DFT results

Formula  Space group  Functional  Remark  Result
marcasite-type RuP2  Pnnm  HSE06 + SOC  -  undoped conductivity σ divided by scattering time τ at 600 K 0.00038 ×10¹⁸ per Ω m s; undoped conductivity σ divided by scattering time τ at 900 K 0.021 ×10¹⁸ per Ω m s
Ag2BeSnSe4  I-4  r²SCAN + SOC  The undoped crystal's own electrons and holes change the coefficient by 10 μV/K or more up to 10¹⁸ per cm³ at 900 K, and the second set's often at heavier doping and lower temperature too. Those values hang on the gap, and on giving electrons and holes the same relaxation time. r2SCAN usually makes a gap too narrow. HSE06 gives these bands a gap of 1.39 eV  intrinsic a-axis conductivity normalised by the relaxation time τ at 600 K 0.0012 ×10¹⁸ per Ω m s; intrinsic a-axis conductivity normalised by the relaxation time τ at 900 K 0.038 ×10¹⁸ per Ω m s; intrinsic c-axis conductivity normalised by the relaxation time τ at 600 K 0.0012 ×10¹⁸ per Ω m s; intrinsic c-axis conductivity normalised by the relaxation time τ at 900 K 0.038 ×10¹⁸ per Ω m s
ScInSe3  Cmc2_1  HSE06 + SOC  -  undoped conductivity σ divided by scattering time τ at 600 K 3e-05 ×10¹⁸ per Ω m s; undoped conductivity σ divided by scattering time τ at 900 K 0.0033 ×10¹⁸ per Ω m s
ordered AlSb0.5As0.5  P-4m2  HSE06 + SOC  -  intrinsic a-axis conductivity normalised by the relaxation time τ at 600 K 3.8e-05 ×10¹⁸ per Ω m s; intrinsic a-axis conductivity normalised by the relaxation time τ at 900 K 0.0032 ×10¹⁸ per Ω m s; intrinsic c-axis conductivity normalised by the relaxation time τ at 600 K 2.8e-05 ×10¹⁸ per Ω m s; intrinsic c-axis conductivity normalised by the relaxation time τ at 900 K 0.0024 ×10¹⁸ per Ω m s
YAgSe2  P-421m  r²SCAN + SOC  -  intrinsic a-axis conductivity normalised by the relaxation time τ at 900 K 0.00071 ×10¹⁸ per Ω m s; intrinsic c-axis conductivity normalised by the relaxation time τ at 900 K 0.0010 ×10¹⁸ per Ω m s
SrMgGe  Pnma  HSE06 + SOC  -  intrinsic c-axis conductivity normalised by the relaxation time τ at 300 K 0.00096 ×10¹⁸ per Ω m s; intrinsic c-axis conductivity normalised by the relaxation time τ at 600 K 0.10 ×10¹⁸ per Ω m s; intrinsic c-axis conductivity normalised by the relaxation time τ at 900 K 0.73 ×10¹⁸ per Ω m s
ordered CdSe0.5S0.5  P3m1  r²SCAN + SOC  -  undoped conductivity σ divided by scattering time τ at 600 K 4.7e-05 ×10¹⁸ per Ω m s; undoped conductivity σ divided by scattering time τ at 900 K 0.0038 ×10¹⁸ per Ω m s
beta-digallium triselenide  -  r²SCAN + SOC  -  ratio of electrical conductivity to relaxation time along the highest-conductivity axis at 900 K without doping 0.00044 ×10¹⁸ per Ω m s; undoped σ/τ along the second-best conducting axis at 900 K 0.00029 ×10¹⁸ per Ω m s; lowest principal conductivity over scattering time at 900 K without doping 0.00023 ×10¹⁸ per Ω m s
antiperovskite Sm3TlC  -  r²SCAN + SOC  The undoped crystal's own electrons and holes change the coefficient by 10 μV/K or more up to 10²⁰ per cm³ at 300 K, up to 10²¹ at 600 K and up to 10²¹ at 900 K, and the second set's often at heavier doping and lower temperature too. Those values hang on the overlap, and on giving electrons and holes the same relaxation time. r2SCAN can close a real gap. In the DFT code and without spin-orbit coupling, HSE06 gives these bands no gap  undoped conductivity σ divided by scattering time τ at 300 K 21 ×10¹⁸ per Ω m s; undoped conductivity σ divided by scattering time τ at 600 K 30 ×10¹⁸ per Ω m s; undoped conductivity σ divided by scattering time τ at 900 K 40 ×10¹⁸ per Ω m s
vanadium diphosphide  C2/m  r²SCAN + SOC  The undoped crystal's own electrons and holes change the coefficient by 10 μV/K or more up to 10²¹ per cm³ at 300 K, up to 10²¹ at 600 K and up to 10²¹ at 900 K, and the second set's often at heavier doping and lower temperature too. Those values, of which some even have their sign reversed, hang on the overlap, and on giving electrons and holes the same relaxation time. r2SCAN can close a real gap. HSE06 gives these bands no gap  lowest principal conductivity over scattering time at 300 K without doping 17 ×10¹⁸ per Ω m s; lowest principal conductivity over scattering time at 600 K without doping 24 ×10¹⁸ per Ω m s; lowest principal conductivity over scattering time at 900 K without doping 33 ×10¹⁸ per Ω m s
bismuth oxysulfide  I4/mmm  HSE06 + SOC  -  undoped conductivity σ divided by scattering time τ at 900 K 0.0093 ×10¹⁸ per Ω m s
NiPd3S4  P4_2/m  r²SCAN + SOC  The undoped crystal's own electrons and holes change the coefficient by 10 μV/K or more up to 10¹⁸ per cm³ at 300 K, up to 10²⁰ at 600 K and up to 10²¹ at 900 K, and the second set's often at heavier doping and lower temperature too. Those values, of which some even have their sign reversed, hang on the gap, and on giving electrons and holes the same relaxation time. r2SCAN usually makes a gap too narrow. HSE06 gives these bands a gap of 1.06 eV  intrinsic a-axis conductivity normalised by the relaxation time τ at 300 K 0.016 ×10¹⁸ per Ω m s; intrinsic a-axis conductivity normalised by the relaxation time τ at 600 K 0.75 ×10¹⁸ per Ω m s; intrinsic a-axis conductivity normalised by the relaxation time τ at 900 K 3.4 ×10¹⁸ per Ω m s; intrinsic c-axis conductivity normalised by the relaxation time τ at 300 K 0.0081 ×10¹⁸ per Ω m s; intrinsic c-axis conductivity normalised by the relaxation time τ at 600 K 0.34 ×10¹⁸ per Ω m s; intrinsic c-axis conductivity normalised by the relaxation time τ at 900 K 1.6 ×10¹⁸ per Ω m s
Ca2Bi2O2S3  C2/m  r²SCAN + SOC  -  ratio of electrical conductivity to relaxation time along the highest-conductivity axis at 900 K without doping 0.0019 ×10¹⁸ per Ω m s; undoped σ/τ along the second-best conducting axis at 900 K 0.00059 ×10¹⁸ per Ω m s; lowest principal conductivity over scattering time at 900 K without doping 0.00024 ×10¹⁸ per Ω m s
Ta2FePtSn2  I-42d  r²SCAN + SOC  The undoped crystal's own electrons and holes change the coefficient by 10 μV/K or more up to 10¹⁹ per cm³ at 900 K, and the second set's often at heavier doping and lower temperature too. Those values hang on the gap, and on giving electrons and holes the same relaxation time. HSE06 gives these bands a gap of 1.33 eV  intrinsic a-axis conductivity normalised by the relaxation time τ at 600 K 0.0016 ×10¹⁸ per Ω m s; intrinsic a-axis conductivity normalised by the relaxation time τ at 900 K 0.058 ×10¹⁸ per Ω m s; intrinsic c-axis conductivity normalised by the relaxation time τ at 600 K 0.0011 ×10¹⁸ per Ω m s; intrinsic c-axis conductivity normalised by the relaxation time τ at 900 K 0.035 ×10¹⁸ per Ω m s
silver(I) arsenate  C2/c  r²SCAN + SOC  The undoped crystal's own electrons and holes change the coefficient by 10 μV/K or more up to 10¹⁹ per cm³ at 600 K and up to 10²⁰ at 900 K, and the second set's often at heavier doping and lower temperature too. Those values, of which some even have their sign reversed, hang on the gap, and on giving electrons and holes the same relaxation time. r2SCAN usually makes a gap too narrow. HSE06 gives these bands a gap of 1.28 eV  undoped conductivity σ divided by scattering time τ at 300 K 0.0025 ×10¹⁸ per Ω m s; undoped conductivity σ divided by scattering time τ at 600 K 0.23 ×10¹⁸ per Ω m s; undoped conductivity σ divided by scattering time τ at 900 K 1.3 ×10¹⁸ per Ω m s
LaCuTeS  P2_1/c  HSE06 + SOC  -  ratio of electrical conductivity to relaxation time along the highest-conductivity axis at 600 K without doping 0.0011 ×10¹⁸ per Ω m s; ratio of electrical conductivity to relaxation time along the highest-conductivity axis at 900 K without doping 0.033 ×10¹⁸ per Ω m s; undoped σ/τ along the second-best conducting axis at 600 K 0.00064 ×10¹⁸ per Ω m s; undoped σ/τ along the second-best conducting axis at 900 K 0.021 ×10¹⁸ per Ω m s; lowest principal conductivity over scattering time at 600 K without doping 0.00030 ×10¹⁸ per Ω m s; lowest principal conductivity over scattering time at 900 K without doping 0.0097 ×10¹⁸ per Ω m s